DFT results

| Compound | Symmetry | Functional | Result |
|---|---|---|---|
| Pb₃CdSe₄ | R-3m, no. 166 | r²SCAN+rVV10 | cell volume V (hexagonal axes) 653.8 Å³; number of atoms in the cell 24 |
| ordered Ga₀.₅In₀.₅N | P3m1, no. 156 | DFT (LDA) | volume of the unit cell 52.85 Å³; number of atoms in the cell 4 |
| Ga3Al2Sb5 | C2 | DFT-HSE06 | unit cell volume 582.1 Å³; number of formula units Z 2; volume per atom 29.11 Å³ |
| ScB₄As₅ | R3m, no. 160 | DFT-PBEsol | cell volume V (hexagonal axes) 462.1 Å³; number of formula units Z 3 |
| AcPtBi | Pnma, no. 62 | DFT-r2SCAN | cell volume V 344.4 Å³; number of atoms in the cell 12; volume per atom 28.70 Å³ |
| chernovite (yttrium arsenate) | - | PBE+D3 | unit cell volume 317.3 Å³; number of formula units Z 4 |
| MgAg2Al2 | C2/m | DFT-r2SCAN | cell volume V (Z = 2) 174.3 Å³ |
| LaRhGe₃ | I4mm, no. 107 | PET-OMAD-S (machine-learned potential) | unit cell volume 192.8 Å³; number of formula units Z 2; volume per atom 19.28 Å³ |
| Hf2Ti3NbC2N4 | P-3m1 | DFT-PBEsol | unit cell volume (Z = 1) 125.3 Å³; volume per atom 10.44 Å³ |
| BaGa₂Ge₂ | I4/mmm, no. 139 | DFT-HSE06 | conventional cell volume 236.5 Å³; number of atoms in the cell 10; volume per atom 23.65 Å³ |
| Hf₂TaNbWC₅ | Cm, no. 8 | DFT-r2SCAN | unit cell volume 228.8 Å³; number of atoms in the cell 20 |
| CsRbTc₂I₆ | Fm-3m, no. 225 | DFT-r2SCAN | volume of the unit cell 1640 Å³; number of atoms in the cell 40 |
| Rb2CdF2I2 | I4/mmm | DFT-r2SCAN | volume of the conventional unit cell 403.2 Å³; number of formula units Z 2; volume per atom 28.80 Å³ |
| ScCrH₂ | Pmmm, no. 47 | PET-OMat-S (machine-learned potential) | unit cell volume 40.37 Å³; number of formula units Z 1; volume per atom 10.09 Å³ |
| B2 AuMg | Pm-3m, no. 221 | EAM (force field) | unit cell volume 38.17 Å³; number of atoms in the cell 2; volume per atom 19.08 Å³ |
| TaPd₇ | I4/mmm, no. 139 | EAM (force field) | unit cell volume (Z = 2) 242.8 Å³ |